DFT results

When FeCoNi2 (space group F-43m) is calculated with GGA-PBE, the unit cell volume is 179.6 Å³ and the number of formula units Z is 4.
When Mg3SeTe2 (space group #156) is calculated with GGA-PBEsol, the unit cell volume is 370.0 Å³ and the number of formula units Z is 2.
We ran r²SCAN on Mg5Zn3S4Se4 (space group Cm) and found that its unit cell volume is 738.3 Å³ and its number of formula units Z is 2.
We ran EAM (force field) on Fe3Ni2 (space group #69) and found that its unit cell volume is 225.1 Å³ and its number of atoms in the cell is 20.
We ran r²SCAN on LaMg6Ge2 (space group #12) and found that its unit cell volume (18 atoms) is 422.6 Å³.
When Y3PtAg2 (space group P4/mmm) is calculated with MACE-MPA-0 (machine-learned potential), the unit cell volume is 140.0 Å³, the number of formula units Z is 1 and the volume per atom is 23.33 Å³.
We ran r²SCAN on Y5AgZn4 (space group #123) and found that its unit cell volume is 228.6 Å³ and its number of formula units Z is 1.
We ran GGA-PBE on WSiC2 (space group #186) and found that its unit cell volume (Z = 2) is 94.32 Å³.
We ran r²SCAN on Na4MgMoN4 (space group #23) and found that its unit cell volume (20 atoms) is 294.6 Å³.
We ran r²SCAN on La3Se2F2 (space group R-3m) and found that its unit cell volume (hexagonal axes) is 491.6 Å³ and its number of formula units Z is 3.
When Re2Fe3Si8 (space group #88) is calculated with r²SCAN, the unit cell volume (52 atoms) is 658.8 Å³.
When SrMg2PtCd (space group #107) is calculated with GGA-PBEsol, the unit cell volume (10 atoms) is 238.7 Å³.
We ran HISS on Hf2TiPt9 (space group #164) and found that its unit cell volume (12 atoms) is 186.4 Å³.
When beta-Ga2O3 (space group C2/m) is calculated with HSE, the unit cell volume (20 atoms) is 210.6 Å³ and the volume per atom is 10.53 Å³.
We ran r²SCAN on CoFeVO4 (space group #74) and found that its unit cell volume is 290.6 Å³ and its number of atoms in the cell is 28.
When PdCo2Sn4 (space group #166) is calculated with r²SCAN, the unit cell volume (hexagonal axes) is 394.7 Å³ and the number of formula units Z is 3.
When AgBiO3 (space group Im-3) is calculated with r²SCAN, the unit cell volume is 564.8 Å³ and the number of formula units Z is 8.
We ran rev-vdW-DF2 on L12 Zr3Al and found that its unit cell volume (Z = 1) is 82.60 Å³ and its volume per atom is 20.65 Å³.
When HfSnSi2O8 (space group #71) is calculated with PBE+U, the unit cell volume is 250.9 Å³ and the number of atoms in the cell is 24.
We ran LDA on Hf2SSe2Te (space group P3m1) and found that its unit cell volume is 141.6 Å³ and its number of formula units Z is 1.
When ZrAuPdAl (space group #216) is calculated with r2SCAN+SOC, the unit cell volume is 275.9 Å³, the number of formula units Z is 4 and the volume per atom is 17.25 Å³.
We ran r2SCAN+U on CdNiO2 (space group #166) and found that its unit cell volume (hexagonal axes) is 132.1 Å³, its number of atoms in the cell is 12 and its volume per atom is 11.01 Å³.
When BaTaBiO6 (space group P312) is calculated with GGA-PBEsol, the unit cell volume (Z = 1) is 147.9 Å³.
We ran GGA-PBEsol on Nd3FeSn (space group #221) (remark: doubtful) and found that its unit cell volume is 124.6 Å³ and its number of formula units Z is 1.
We ran PET-OMat-S (machine-learned potential) on Pt3Fe3Cu2 (space group #65) and found that its unit cell volume (16 atoms) is 216.7 Å³.
We ran PET-OMat-S (machine-learned potential) on PtIrGeSi3 (space group #8) and found that its unit cell volume is 198.2 Å³, its number of formula units Z is 2 and its volume per atom is 16.51 Å³.
When Zr8CuNiGa2 (space group P422) is calculated with r2SCAN+rVV10, the unit cell volume is 232.6 Å³ and the number of formula units Z is 1.
We ran SevenNet-l3i5 (machine-learned potential) on HgZn4Se4Te (space group #44) and found that its unit cell volume is 523.0 Å³, its number of formula units Z is 2 and its volume per atom is 26.15 Å³.
When Li2PbIn (space group #225) is calculated with MACE-MPA-0 (machine-learned potential), the unit cell volume (16 atoms) is 344.1 Å³.
We ran GGA-PBE on ZrSi5C4Ge2 (space group #25) and found that its unit cell volume is 175.2 Å³ and its number of formula units Z is 1.
We ran MACE-MPA-0 (machine-learned potential) on SrCuOS (space group #47) and found that its unit cell volume is 74.00 Å³, its number of atoms in the cell is 4 and its volume per atom is 18.50 Å³.
When YSn2 (space group #63) is calculated with GGA-PBEsol, the unit cell volume (12 atoms) is 303.4 Å³.